First-principles data

Compound & Symmetry & System & Theory & Remark & Surface formation energy [J m⁻²] \\
\hline
V3Mn3C & Fd-3m & (100) surface & r2SCAN meta-GGA & - & 2.77 \\
(001) BaSrGe3 surface & #63 & 6.3 Å film & r²SCAN+SOC & doubtful: it includes the strain energy of another functional's geometry & 0.58 \\
(210) BaIn6 surface & #125 & - & r2SCAN meta-GGA & - & 0.55 \\
(001) AlSiO3(OH) phase Egg surface & - & outermost layer O, subsurface SiH & r2SCAN meta-GGA & - & 1.58 \\
(12-38) ordered PbSe0.25S0.75 surface & #166 & - & r²SCAN+rVV10 & - & 0.43 \\
(001) IrMoO6 surface & #14 & - & r2SCAN meta-GGA & - & 0.41 \\
(21-31) KVCl6 surface & #148 & - & r²SCAN+rVV10 & may be polar & 0.22 \\
SmIrSb & Pnma & (001) surface, ending in IrSb over Sm & r2SCAN meta-GGA & - & 1.34 \\
(001) Ba(OH)Br surface & #62 & outermost layer Br, subsurface BaH & r2SCAN meta-GGA & - & 0.26 \\
(21-30) LuInO3 surface & #185 & - & r2SCAN meta-GGA & - & 1.14 \\
YHf2Zr3N6 & C2/m & (100) surface, 13.7 Å film & r2SCAN meta-GGA & - & 1.67 \\
(001) BaCuAs surface & #198 & 9.9 Å film & GGA-PBEsol & - & 0.69 \\
(111) Fe2AlB2 MAB phase surface & - & - & r2SCAN meta-GGA & - & 2.32 \\
NaHF2 & R-3m & (01-12) surface & r2SCAN meta-GGA & - & 0.22 \\
(101) HfIn surface & #123 & outermost layer HfIn, subsurface HfIn & r2SCAN meta-GGA & - & 1.33 \\
(101) Ba2SrFe2TiO8 surface & #123 & - & r²SCAN+U & may be polar & 1.22 \\